According to DFT-r2SCAN, intermetallic YMgAuGa (space group F-43m) has a unit-cell volume (Z = 4) of 325.4 Å³.

At the PET-MAD-S 1.6 (machine-learned potential) level, niobium disilicide (NbSi2) (space group Cmcm) shows a cell volume of 177.1 Å³ and a number of formula units Z of 4.